K₂VCl₄ in I4/mmm / r2SCAN+U+rVV10 shifted to the HSE06 gap / n(0): 1.66 / ε∞: 2.77 / RI at 589 nm: 1.68 / optical anisotropy Δn in the long-wavelength limit: 0.004 / birefringence at a wavelength of 589 nm: 0.005 / νd: 44
KCeBr₅ in C2/c / r2SCAN+rVV10 shifted to the HSE06 gap / n(0): 1.98 / ε∞: 3.94 / RI at 589 nm: 2.22 / optical anisotropy Δn in the long-wavelength limit: 0.155 / birefringence at a wavelength of 589 nm: 0.226 / direct absorption edge (α = 1 μm⁻¹): 2.30 eV
Sc₂S₂BrCl in Pmm2 / r2SCAN+rVV10 shifted to the HSE06 gap / n(0): 2.26 / ε∞: 5.12 / RI at 589 nm: 2.40 / optical anisotropy Δn in the long-wavelength limit: 0.188 / birefringence at a wavelength of 589 nm: 0.265 / νd: 12
CsHF in I4/mmm / r2SCAN+rVV10 shifted to the HSE06 gap / n(0): 1.48 / ε∞: 2.18 / RI at 589 nm: 1.49 / optical anisotropy Δn in the long-wavelength limit: 0.035 / birefringence at a wavelength of 589 nm: 0.037 / νd: 72
V₇(PO₄)₆ in P-1 / r2SCAN+U shifted to the HSE06 gap / n(0): 2.05 / ε∞: 4.21 / RI at 589 nm: 1.50 / optical anisotropy Δn in the long-wavelength limit: 0.411 / birefringence at a wavelength of 589 nm: 0.587 / direct absorption edge (α = 1 μm⁻¹): 1.30 eV
MnCr₂NbO₈ in Cmmm / r2SCAN+U shifted to the HSE06 gap / n(0): 3.34 / ε∞: 11.1 / RI at 589 nm: 2.49 / optical anisotropy Δn in the long-wavelength limit: 1.510 / birefringence at a wavelength of 589 nm: 1.155 / direct absorption edge (α = 1 μm⁻¹): 0.97 eV
Bi4O3(BO3)2 in P21/c / r2SCAN shifted to the HSE06 gap / n(0): 2.20 / ε∞: 4.84 / RI at 589 nm: 2.27 / optical anisotropy Δn in the long-wavelength limit: 0.035 / birefringence at a wavelength of 589 nm: 0.039 / νd: 24
Rb₃KAu₂Bi₂ in Pm / r2SCAN+rVV10 shifted to the HSE06 gap / n(0): 2.87 / ε∞: 8.24 / RI at 589 nm: 4.36 / optical anisotropy Δn in the long-wavelength limit: 0.695 / birefringence at a wavelength of 589 nm: 1.905 / direct absorption edge (α = 1 μm⁻¹): 1.85 eV
Rb3Y2PuTe6 in C2/m / r2SCAN+rVV10 shifted to the HSE06 gap / n(0): 2.35 / ε∞: 5.51 / RI at 589 nm: 2.54 / optical anisotropy Δn in the long-wavelength limit: 0.156 / birefringence at a wavelength of 589 nm: 0.260 / direct absorption edge (α = 1 μm⁻¹): 2.34 eV
TmHIBr in R3m / r2SCAN+rVV10 shifted to the HSE06 gap / n(0): 2.22 / ε∞: 4.94 / RI at 589 nm: 2.31 / optical anisotropy Δn in the long-wavelength limit: 0.053 / birefringence at a wavelength of 589 nm: 0.068 / νd: 20
KGaZrCl₆ in P4₂nm / r2SCAN+rVV10 shifted to the HSE06 gap / n(0): 1.84 / ε∞: 3.38 / RI at 589 nm: 1.91 / optical anisotropy Δn in the long-wavelength limit: 0.055 / birefringence at a wavelength of 589 nm: 0.077 / νd: 14
K4RhO5 in I4 / r2SCAN shifted to the HSE06 gap / n(0): 2.09 / ε∞: 4.37 / RI at 589 nm: 2.52 / optical anisotropy Δn in the long-wavelength limit: 0.336 / birefringence at a wavelength of 589 nm: 0.697 / direct absorption edge (α = 1 μm⁻¹): 2.20 eV
RbNa₂BS₃ in Pmmn / r2SCAN+rVV10 shifted to the HSE06 gap / n(0): 1.87 / ε∞: 3.50 / RI at 589 nm: 1.93 / optical anisotropy Δn in the long-wavelength limit: 0.202 / birefringence at a wavelength of 589 nm: 0.237 / νd: 21
Mg₅ZnCl₁₂ in C2/m / r2SCAN+rVV10 shifted to the HSE06 gap / n(0): 1.73 / ε∞: 2.99 / RI at 589 nm: 1.75 / optical anisotropy Δn in the long-wavelength limit: 0.027 / birefringence at a wavelength of 589 nm: 0.029 / νd: 52
CaBiCoO₅ in P2₁/c / r2SCAN+U shifted to the HSE06 gap / n(0): 2.06 / ε∞: 4.26 / RI at 589 nm: 2.20 / optical anisotropy Δn in the long-wavelength limit: 0.203 / birefringence at a wavelength of 589 nm: 0.268 / direct absorption edge (α = 1 μm⁻¹): 2.81 eV
Ag₆RuF₁₂ in R-3 / r2SCAN shifted to the HSE06 gap / n(0): 5.51 / ε∞: 30.4 / RI at 589 nm: 1.29 / optical anisotropy Δn in the long-wavelength limit: 3.772 / birefringence at a wavelength of 589 nm: 0.289 / direct absorption edge (α = 1 μm⁻¹): 0.20 eV
hafnium(IV) bromide in P2/c / r2SCAN+rVV10 shifted to the HSE06 gap / n(0): 2.02 / ε∞: 4.09 / RI at 589 nm: 2.09 / optical anisotropy Δn in the long-wavelength limit: 0.081 / birefringence at a wavelength of 589 nm: 0.098 / νd: 19
BaPb₄Cl₁₀ in R-3m / r2SCAN+rVV10 shifted to the HSE06 gap / n(0): 2.01 / ε∞: 4.06 / RI at 589 nm: 2.07 / optical anisotropy Δn in the long-wavelength limit: 0.002 / birefringence at a wavelength of 589 nm: 0.001 / νd: 24
UMoO₄ in Cmmm / r2SCAN+U shifted to the HSE06 gap / n(0): 2.32 / ε∞: 5.36 / RI at 589 nm: 2.46 / optical anisotropy Δn in the long-wavelength limit: 0.125 / birefringence at a wavelength of 589 nm: 0.135 / direct absorption edge (α = 1 μm⁻¹): 1.91 eV
Na2Li2PtO4 in C2/m / r2SCAN shifted to the HSE06 gap / n(0): 2.01 / ε∞: 4.03 / RI at 589 nm: 2.08 / optical anisotropy Δn in the long-wavelength limit: 0.187 / birefringence at a wavelength of 589 nm: 0.211 / νd: 20
Pb3Po2I2 in C2/m / r2SCAN+rVV10 shifted to the HSE06 gap / n(0): 3.64 / ε∞: 13.3 / RI at 589 nm: 5.28 / optical anisotropy Δn in the long-wavelength limit: 0.765 / birefringence at a wavelength of 589 nm: 2.237 / direct absorption edge (α = 1 μm⁻¹): 1.31 eV
Cs₃Mo₂O₈H in C2/m / r2SCAN shifted to the HSE06 gap / n(0): 1.76 / ε∞: 3.11 / RI at 589 nm: 1.79 / optical anisotropy Δn in the long-wavelength limit: 0.093 / birefringence at a wavelength of 589 nm: 0.100 / νd: 36
Na₃AuS₂ in R-3c / r2SCAN shifted to the HSE06 gap / n(0): 2.05 / ε∞: 4.22 / RI at 589 nm: 2.15 / optical anisotropy Δn in the long-wavelength limit: 0.375 / birefringence at a wavelength of 589 nm: 0.431 / νd: 15
NH4Fe(SO4)2·2H2O in P1 / r2SCAN+U+rVV10 shifted to the HSE06 gap / n(0): 1.65 / ε∞: 2.71 / RI at 589 nm: 1.68 / optical anisotropy Δn in the long-wavelength limit: 0.082 / birefringence at a wavelength of 589 nm: 0.100 / νd: 25
GeNb2O6 in R3m / r2SCAN shifted to the HSE06 gap / n(0): 2.26 / ε∞: 5.12 / RI at 589 nm: 2.36 / optical anisotropy Δn in the long-wavelength limit: 0.086 / birefringence at a wavelength of 589 nm: 0.088 / νd: 17
BaYAuS₃ in Cmcm / r2SCAN shifted to the HSE06 gap / n(0): 2.52 / ε∞: 6.38 / RI at 589 nm: 2.70 / optical anisotropy Δn in the long-wavelength limit: 0.074 / birefringence at a wavelength of 589 nm: 0.092 / direct absorption edge (α = 1 μm⁻¹): 2.79 eV
CaAg2O4 in Pbcm / r2SCAN shifted to the HSE06 gap / n(0): 2.63 / ε∞: 6.91 / RI at 589 nm: 3.00 / optical anisotropy Δn in the long-wavelength limit: 0.633 / birefringence at a wavelength of 589 nm: 0.890 / direct absorption edge (α = 1 μm⁻¹): 2.43 eV
K₂NaNiF₆ in I4/mmm / r2SCAN+U shifted to the HSE06 gap / n(0): 1.50 / ε∞: 2.26 / RI at 589 nm: 1.53 / optical anisotropy Δn in the long-wavelength limit: 0.058 / birefringence at a wavelength of 589 nm: 0.064 / νd: 26
Bi2SnS4 in C2/m / r2SCAN shifted to the HSE06 gap+SOC / n(0): 4.41 / ε∞: 19.5 / RI at 589 nm: 3.88 / optical anisotropy Δn in the long-wavelength limit: 0.797 / birefringence at a wavelength of 589 nm: 0.134 / direct absorption edge (α = 1 μm⁻¹): 0.73 eV
Ba₃MgTaNbO₉ in P3m1 / r2SCAN shifted to the HSE06 gap / n(0): 2.07 / ε∞: 4.27 / RI at 589 nm: 2.11 / optical anisotropy Δn in the long-wavelength limit: 0.021 / birefringence at a wavelength of 589 nm: 0.023 / νd: 32
RhTeI in C2/m / r2SCAN+rVV10 shifted to the HSE06 gap / n(0): 3.56 / ε∞: 12.7 / RI at 589 nm: 4.62 / optical anisotropy Δn in the long-wavelength limit: 0.524 / birefringence at a wavelength of 589 nm: 1.597 / direct absorption edge (α = 1 μm⁻¹): 1.40 eV
LaMnN₃ in P-1 / r2SCAN shifted to the HSE06 gap / n(0): 3.23 / ε∞: 10.4 / RI at 589 nm: 3.92 / optical anisotropy Δn in the long-wavelength limit: 1.124 / birefringence at a wavelength of 589 nm: 2.302 / direct absorption edge (α = 1 μm⁻¹): 1.60 eV